* monoclinic Ni2FeTe4 (space group C2/m, No. 12): AM05 total spin moment per formula unit 0.57 μB
* BaV2B2O7 (space group Cmcm): PBE+U total magnetic moment 0.00 μB per formula unit
* orthorhombic Pt3Ir3Cr2 (space group Fmmm, No. 69): r2SCAN (remark: another spin order may be lower) magnetic moment per formula unit 4.45 μB
* orthorhombic Al2Cr3B2 (space group Cmmm, No. 65): r2SCAN (remark: not the ground state) net magnetic moment 3.80 μB/formula unit
* tetragonal Mo2LaTlO8 (space group I-4, No. 82): HSE06 magnetic moment 0.00 μB per formula unit
* trigonal Zn2SrSb2 (space group P-3m1, No. 164): r2SCAN+rVV10 net moment per formula unit 0.00 μB
* orthorhombic Zn2MgO3 (space group Immm, No. 71): r2SCAN net moment per formula unit 0.00 μB
* rhombohedral NiCoW4 (space group R-3m, No. 166): r2SCAN (remark: another spin order may be lower) total magnetic moment per formula unit 1.70 μB